First-principles data

| formula | symmetry | system | method | remark | result | measured |
|---|---|---|---|---|---|---|
| tetragonal AgFe4Pd15 | P4/mmm | - | r²SCAN | - | mean Bader basin volume (Fe) 10.8 Å³; mean Bader basin volume (Pd) 15.6 Å³; mean Bader basin volume (Ag) 15.0 Å³ | - |
| orthorhombic CoH3Sc | Cmcm | - | r²SCAN | - | hole mass (along a) 1.5 m_e; hole mass (along c) 2.1 m_e; hole mass (along b) 2.4 m_e | - |
| trigonal Br6CaLaNa | P3 | (11-20) biaxial strain, ε_∥ = -2.25%, ε_⊥ = 0 | r²SCAN | - | static dielectric constant 10.2 | - |
| orthorhombic HfMnS4Zn | Imma | - | r²SCAN | - | states at the Fermi level per eV per atom of its element (Zn 3d) 0.001; states at the Fermi level per eV per atom of its element (Mn 3d) 0.072; states at the Fermi level per eV per atom of its element (Hf 5d) 0.064; states at the Fermi level per eV per atom of its element (S 3p) 0.030 | - |
| tetragonal La3Si8Y | P-4m2 | - | r²SCAN | - | magnetic moment 0.00 μB per atom | - |
| orthorhombic C3NbTi3 | Cmcm | - | r²SCAN | - | density 5.539 g/cm³; mean distance to the nearest neighbour 2.119 Å; lattice constant a 8.755 Å; lattice constant b 8.636 Å; lattice constant c 4.323 Å; mean distance from the Nb site to its 3 nearest neighbours 2.184 Å | - |
| Na2BiIO6 | P21/c | - | r²SCAN | - | nearest neighbours (I–O) 1.89 Å; nearest neighbours (Bi–O) 2.30 Å; nearest neighbours (Na–O) 2.34 Å | - |
| monoclinic Y2O3 | C2/m | interstitial O | DD-RSH-CAM | - | transition level above valence band (+1/0) 0.75 eV; transition level below conduction band (+1/0) 6.17 eV; transition level above valence band (0/-2) 3.44 eV; transition level below conduction band (0/-2) 3.48 eV | - |
| CdIn2Se4 | I-42m | - | r2SCAN+rVV10 shifted to the HSE06 gap | - | refractive index at long wavelengths 2.60; electronic permittivity 6.74; refractive index at 589 nm 2.87; birefringence at long wavelengths 0.008; birefringence at 589 nm 0.081; onset of direct absorption at 1 per μm 1.71 eV | - |
| monoclinic Na4O3Sn | Cc | hole carriers | HSE06 + SOC | - | Seebeck coefficient at 900 K (doping 1e+18 per cm³) 737 μV/K; Seebeck coefficient at 900 K (doping 1e+19 per cm³) 538 μV/K; Seebeck coefficient at 900 K (doping 1e+20 per cm³) 341 μV/K; Seebeck coefficient at 900 K (doping 1e+21 per cm³) 146 μV/K | - |
| CaSi3 | I4/mmm | - | r²SCAN | - | states at the Fermi level per eV per atom of its element (Ca 3d) 0.20; states at the Fermi level per eV per atom of its element (Si 3p) 0.24 | - |
| Hf4TiS6Se4 | P3m1 | +1% uniaxial strain along [1-100] | PET-OMat-S+D3(BJ) (machine-learned potential) | without LO-TO splitting | highest zone-center phonon 330 cm⁻¹ | - |
| monoclinic C2H6Cd | P21/c | under +2.25% shear between [010] and [100] | sX-LDA | - | theoretical smallest direct gap 4.305 eV | - |
| Sc2SbSe | Pnma | - | r²SCAN | - | field gradient Vzz (Sb) -1.45 ×10²¹ V/m²; field gradient's asymmetry (Sb) 0.03; quadrupole coupling size (Sb) 19.1 MHz; highest NQR line (Sb) 5.73 MHz; field gradient Vzz (Se) 3.10 ×10²¹ V/m²; field gradient's asymmetry (Se) 0.74 | - |
| tetragonal BCo2 | I4/mcm | - | PBEsol | - | lattice constant a 4.901 Å; lattice constant c 4.174 Å; density 8.523 g/cm³; mean distance to the nearest neighbour 2.098 Å; shortest distance from B to its first shell of neighbours 2.087 Å; longest distance from B to its first shell of neighbours 2.104 Å | a = 5.01, c = 4.21 Å (CuAl2 type (C16)), density = 8100 kg/m³ |
| Cs2PbF6 | P-3m1 | - | r²SCAN | - | field gradient Vzz (F) 13.2 ×10²¹ V/m²; field gradient's asymmetry (F) 0.05 | - |
| orthorhombic AuNaSn | Pnma | - | r²SCAN | - | absorption of a small sphere in water (400 to 700 nm) 19 μm²/μm³; absorption of a small sphere in water (700 to 1350 nm) 5.4 μm²/μm³ | - |
| MgGa2SiN4 | Pmn21 | - | r²SCAN | - | formation energy -1.00 eV per atom | - |
| La3Fe4Al2 | C2/m | - | r²SCAN | - | log moment slope with log volume 0.82; hydrostatic bulk modulus 58.9 GPa | - |
| monoclinic Br6InK2Rb3 | C2/m | - | HSE06 | - | theoretical least direct gap 4.02 eV; theoretical band gap with spin-orbit coupling 3.94 eV | - |
| TiNbC2 | P4/mmm | - | r²SCAN | - | unscreened plasma energy of free electrons 6.07 eV; least unscreened plasma energy over polarisations 6.02 eV; lowest plasmon 23.05 eV; sunlight absorbed by an opaque piece 48 %; daylight through a 10 nm film 40 %; width of hyperbolic range 0.00 eV | - |
| tetragonal CMn6NZn2 | P4/mmm | - | r²SCAN | - | magnetisation 0.54 T; spin polarisation at Fermi level 15 % | - |
| ScCu5 | F-43m | - | HSE06 | - | lowest optical phonon at the zone centre (negative if imaginary) 83.70 cm⁻¹ | - |
| rhombohedral As4HgIn4Te | R3m | - | r²SCAN | - | lattice constant a 4.366 Å; lattice constant c 54.15 Å; density 6.058 g/cm³; mean distance to the nearest neighbour 2.656 Å | - |